{"formula": "strontium subnitride", "sg": "R-3m, rhombohedral", "case": "(10-14) surface plane", "xc": "r2SCAN meta-GGA", "γ_surf [J/m2]": 0.43}
{"formula": "cubic Y2O3(110)/orthorhombic GdAlO3(001) interface", "xc": "r2SCAN+rVV10 with HSE06 band edges", "remark": "4f levels left out", "VBM of Y2O3 relative to GdAlO3 [eV]": 0.0846, "CBM of Y2O3 relative to GdAlO3 [eV]": -1.07}
{"formula": "SrHf2N3", "sg": "Immm", "xc": "r2SCAN meta-GGA", "remark": "metallic, and in good metals electrons carry most of the heat", "Pugh ratio (K/G)": 1.86, "longitudinal wave velocity [km s⁻¹]": 5.51, "v_t [km s⁻¹]": 3.08, "average acoustic velocity [km s⁻¹]": 3.43, "T_D [K]": 418, "κ_ph,min [W/m-K]": 1.1}
{"formula": "KAuBr2", "sg": "P63/mmc, hexagonal", "xc": "DFT (PBEsol)", "incompressibility [GPa]": 9}
{"formula": "Ba3Ag2Sn7", "sg": "Cmmm, orthorhombic", "xc": "r2SCAN meta-GGA", "ΔE_f [eV per atom]": -0.45}
{"formula": "amorphous aluminum-hafnium-oxygen (25 at.% Al, 12.5 at.% Hf and 62.5 at.% O)", "case": "point defect Ca(i), at the VBM, averaged over sites, with fcc calcium as the elemental reference", "xc": "r2SCAN meta-GGA", "remark": "the same calculation in HSE06 failed its lab check; a learned potential made the glass", "defect formation energy (q = +2) [eV]": -6.52, "defect formation energy (q = +1) [eV]": -2.59, "defect formation energy (q = 0) [eV]": 1.36}
{"formula": "Cu2InGaSe4", "sg": "I-42m", "case": "(103) surface, ending in half a plane of Cu over Se", "xc": "r2SCAN meta-GGA", "mean surface excess energy per unit area [J/m2]": 0.45, "directionally averaged mean tensile surface stress f [N/m]": 0.2}
{"formula": "HfZrSnO6", "sg": "P-31c, trigonal", "xc": "r2SCAN+rVV10", "average volume per atom [A^3/atom]": 12.3}
{"formula": "Au2Al", "sg": "C2/m, monoclinic", "xc": "r2SCAN+SOC", "calculated energy band gap [eV]": 0.00, "measured": "Au2Al (phase not stated): band gap 0 eV (metallic, no gap)"}
{"formula": "Eu2Ir3Ga9", "sg": "Cmcm, orthorhombic", "xc": "r2SCAN meta-GGA", "Eu-5d N(E_F) per eV per Eu atom": 0.49, "Eu-4f N(E_F) per eV per Eu atom": 1.05, "Ir-5d N(E_F) per eV per Ir atom": 0.38, "Ga-4s N(E_F) per eV per Ga atom": 0.028, "Ga-4p N(E_F) per eV per Ga atom": 0.23}
{"formula": "Hf4AuC2Sb", "sg": "P-6m2, hexagonal", "xc": "r2SCAN meta-GGA", "number of 5d electrons per hafnium atom in filled states": 3.0, "E_F-referenced center of mass of the occupied Hf 5d partial DOS [eV]": -3.21, "number of 5d electrons per gold atom in filled states": 9.5, "E_F-referenced center of mass of the occupied Au 5d partial DOS [eV]": -4.88, "number of 2p electrons per carbon atom in filled states": 3.3, "E_F-referenced center of mass of the occupied C 2p partial DOS [eV]": -3.73}
{"formula": "CdZnTe2", "sg": "Cm", "case": "Zn on Cd's site, site 2a at 0 0 0, in the growth that favours it most", "xc": "r2SCAN+rVV10 with HSE06 band edges", "formation energy at the VBM for charge state 0 [eV]": 0.03}
{"formula": "Pm-3m LaCd(110) on Pm-3m BaZrO3(100), fit 2", "xc": "r2SCAN+rVV10 with HSE06 band edges", "remark": "this method failed a lab check: a barrier's change between two metals on one substrate", "Schottky barrier height for electrons [eV]": 0.231, "Schottky barrier height for holes [eV]": 4.45}
{"formula": "film of Au(111) on TiSi2(001) (C54 structure)", "xc": "r2SCAN+rVV10", "interfacial cleavage energy [J/m2]": 2.62, "work of adhesion (capped at twice the metal surface energy) [J/m2]": 2.45, "θ_c [°]": 0, "equilibrium interfacial distance d_0 [Å]": 2.18}
{"formula": "Tl3WO3F3", "sg": "R3, rhombohedral", "xc": "r2SCANh", "median energy of optical transitions [eV]": 7.702}
{"formula": "CaCu6MnTc8O24", "sg": "R3, rhombohedral", "xc": "r2SCAN+U+rVV10", "calculated density [g/cc]": 6.54, "energy above the convex hull of competing phases [meV atom⁻¹]": 26}
{"formula": "La8Sb3PTe4", "sg": "R-3m, rhombohedral", "xc": "r2SCAN+rVV10", "shortest La–P bond length [Å]": 3.05, "shortest La–Sb bond length [Å]": 3.19, "shortest La–Te bond length [Å]": 3.26}
{"formula": "Ca2ZrSi4O12", "sg": "P21/m, monoclinic", "xc": "r2SCAN meta-GGA", "optical permittivity ε_opt": 2.80, "ε_0 − ε_∞": 6.97, "RI": 1.67, "refractive index anisotropy (Δn)": 0.011, "reflectance in the transparent region below the gap": 0.063, "electronic polarisability [Å³ per formula unit]": 22.9, "measured": "Ca2ZrSi4O12 (phase not stated): refractive index 1.658 (at 589 nm, greatest principal value)"}
{"formula": "nickel antimonate", "sg": "Cmmm, orthorhombic", "xc": "DFT-LDA", "net spin moment [Bohr magnetons per atom]": 0.23}
{"formula": "Ni2RuCu", "sg": "P4/mmm, tetragonal", "xc": "r2SCAN + spin-orbit coupling", "spin magnetisation [T]": 0.23}
{"formula": "Na3Li2PuO6", "sg": "C2/m, monoclinic", "xc": "r2SCAN+U", "EFG V_zz (Li) [×10²¹ V/m²]": 0.04, "lithium electric field gradient (EFG) asymmetry parameter": 0.68, "Li NQCC (absolute value) [MHz]": 0.039, "highest ν_NQR(Li) [MHz]": 0.021}
{"formula": "amorphous Si56H44 at 1.948 g/cm³", "xc": "r2SCAN+rVV10", "remark": "a learned potential made the glass", "high-frequency relative permittivity (ε_∞)": 9.31, "static dielectric constant ε_0": 11.6}
{"formula": "Ru2GeSb", "sg": "Pmc21, orthorhombic", "xc": "r2SCAN meta-GGA", "imaginary part of the interband dielectric function at 3 eV": 14, "imaginary part of the interband dielectric function at 5 eV": 14}
{"formula": "CsRuP2O7", "sg": "C2, monoclinic", "xc": "r2SCAN meta-GGA", "VB effective density of states at 300 K [cm^-3]": 3.8e+20, "ΔE to next VB (same spin) [eV]": 0.09, "E_VBM − E_VBM(opposite spin) [eV]": 0.34}
{"formula": "BaPr2MnS5", "sg": "I4/mcm, tetragonal", "case": "(001) surface plane, terminated by a half-occupied layer of BaMn over 2 S", "xc": "r2SCAN meta-GGA", "perpendicular relaxation of the outermost barium atoms away from the slab's central plane [Å]": -0.50, "perpendicular relaxation of the outermost manganese atoms away from the slab's central plane [Å]": -0.49}
{"formula": "Mg7Ir2Au2", "sg": "P-1, triclinic", "xc": "r2SCAN meta-GGA", "total DOS at the Fermi energy calculated with SOC [per eV per atom]": 0.37}
{"formula": "ordered FeSe0.5S0.5", "sg": "P4mm, tetragonal", "xc": "r2SCAN+rVV10", "ΔE_f [eV per atom]": -0.46}
{"formula": "Sr4Mg3", "sg": "P6/mmm, hexagonal", "xc": "r2SCAN meta-GGA", "energy above the hull (EAH) [meV atom⁻¹]": 101, "cohesive energy (E_coh) [eV per atom]": 1.73, "calculated density [g/cc]": 2.51}
{"formula": "LaTiO3Br", "sg": "C2/m, monoclinic", "xc": "r2SCAN meta-GGA", "ΔE_f [eV per atom]": -3.29}
{"formula": "Tl/Ge(111)", "xc": "r2SCAN with HSE06 band edges", "Schottky barrier height for electrons [eV]": 0.611, "Schottky barrier height for holes [eV]": 0.0420}
{"formula": "MgNi15Sn4", "sg": "P4/mmm, tetragonal", "xc": "r2SCAN meta-GGA", "mean Bader basin volume V_Bader of Mg [Å³]": 4.8, "mean Bader basin volume V_Bader of Ni [Å³]": 12.3, "mean Bader basin volume V_Bader of Sn [Å³]": 14.7}
{"formula": "Cd3Zn3S4Se2", "sg": "C2/m", "case": "on the lattice of Cd3Sn3S4Se2", "xc": "N12-SX", "calculated energy band gap [eV]": 1.16}